First-principles data

HSE06+D3 gives a nanosheet of SbSe₂ [C2/m, #12] (2 ML) a cleavage energy of 0.30 J/m².
DFT-LDA predicts that a nanosheet of zirconium trisulfide [P2₁/m, #11] (1L nanosheet) has a cleavage energy of 0.25 J/m².
r2SCAN+D3(BJ) predicts that a sheet of Sn4PtS9Se [Cm] (1 layer) has a cleavage energy of 0.30 J/m².
vdW-DF2 predicts that a nanosheet of ytterbium oxybromide [P4/nmm, #129] (1L nanosheet) has a cleavage energy of 0.23 J/m².
r2SCAN+D3(BJ) predicts that a nanosheet of HfTiSSe₃ [Pm, #6] (3 ML) has a cleavage energy of 0.40 J/m².
rVV10 predicts that a sheet of Mo5S7SeTe2 [Cm] (1 layer) has a cleavage energy of 0.45 J/m².
rVV10 predicts that a nanosheet of CdAt₂ [R-3m, #166] (4 ML) has a cleavage energy of 0.31 J/m².
r2SCAN+rVV10 predicts that a nanosheet of CoC₄N₂H₈O₄ [C2/m, #12] (1L nanosheet) has a cleavage energy of 0.49 J/m².